Compound, Theory, Remark, p-type SBH [eV]
"a-HfO₂ covered by largely disordered Cd, interfacial oxygen 7 nm⁻²", r2SCAN with HSE06 band edges, a learned potential made the glass; doubtful, 2.875